Simulation summary

According to r2SCAN+rVV10, hexagonal Na1 Sb1 Sr1 (P-62m) has a shortest Na–Sb bond length of 3.13 Å and a shortest Sr–Sb bond length of 3.43 Å.

At the r²SCAN level, trigonal Ca1 F6 Pd1 (P-31c) shows a shortest Pd–F bond length of 1.91 Å and a shortest Ca–F bond length of 2.27 Å.

According to r2SCAN+rVV10, cubic Cl6 Cs2 Rb1 Rh1 (Fm-3m) has a shortest Rh–Cl bond length of 2.34 Å, a shortest Rb–Cl bond length of 3.02 Å and a shortest Cs–Cl bond length of 3.80 Å.

According to r²SCAN, rhombohedral As2 Ba1 Nb2 O11 (R-3m) has a shortest As–O bond length of 1.65 Å, a shortest Nb–O bond length of 1.89 Å and a shortest Ba–O bond length of 2.90 Å.